DFT results

C2H5CuINS in P31c
functional: r2SCAN+rVV10
electric field gradient V_zz at N: -5.00 ×10²¹ V/m²
EFG asymmetry parameter η at the N site: 0.34
magnitude of C_Q(N): 2.47 MHz
highest ν_NQR(N): 2.06 MHz
electric field gradient V_zz at Cu: -3.39 ×10²¹ V/m²
EFG asymmetry parameter η at the Cu site: 0.20

Sr3MgGe2O8 in C2/c
functional: r²SCAN
specific heat c_v at 298 K: 0.490 kJ/(kg K)

KPO3 in P2_1/c, V_O center, Wyckoff 4e, fractional coordinates (0.27, 0.55, 0.03), defect formation energy minimized over allowed chemical potentials
functional: r2SCAN with HSE06 band edges
remark: further charges may be stable
midgap formation energy: 0.89 eV

SnHgCu2Te2S2 in C2
functional: r2SCAN+rVV10
reflectance at 450 nm: 30 %
reflectance at 550 nm: 31 %
reflectance at 633 nm: 32 %
reflectance at 650 nm: 33 %

BiIn4P3 in P-43m
functional: GGA-PBEsol
shear modulus (VRH average): 25.48 GPa
Young's modulus (Voigt–Reuss–Hill average): 66.32 GPa
ω_max(Γ) of the simulation cell: 286.6 1/cm
ΔE_mix vs. F-43m InP and F-43m InBi: 67.82 meV/atom
Poisson's ratio (Voigt–Reuss–Hill average): 0.301
polycrystalline longitudinal elastic wave velocity v_l: 3.999 km s⁻¹

MgTl2Cl4 in Cmce
functional: r²SCAN
heat of formation: -1.6 eV/atom

CrRhNi6 in P-6m2
functional: GGA-PBEsol
electronic DOS in a window of about ±0.4 eV centered on the Fermi energy: 1.696 states/eV per atom
DOS spin polarization near E_F: 14.25 %
highest spin moment of any atom: 1.737 Bohr magnetons

Zr4BN2 in Cmcm, (130) slab, ZrB-terminated, with 2 Zr beneath
functional: r²SCAN
direction-averaged surface stress (tensile positive): 2.8 N/m

CrZnP2O7 in P-1
functional: r2SCAN+U
magnitude of C_Q(Cr): 8.33 MHz
highest ν_NQR(Cr): 4.55 MHz

MgPt7(SO4)8 in P-1, (101) surface
functional: r²SCAN
remark: may be polar
surface formation energy: 0.6 J m⁻²

ordered Mg0.2Hg0.6Zn0.2Te in R3m, P = 4.5 GPa
functional: r²SCAN
a-axis length: 4.424 Å
lattice constant c: 54.64 Å
crystal density: 7.151 g/cc
mean NN distance: 2.698 Å
shortest bond length from Zn to its first coordination sphere: 2.599 Å
longest Zn–X distance (X = first-shell neighbor): 2.652 Å

2H-NbS2, uniaxial [11-20] strain of +3%, laterally clamped
functional: MS-B86bl
electronic DOS in a window of about ±0.2 eV centered on the Fermi energy: 0.939 states/eV per atom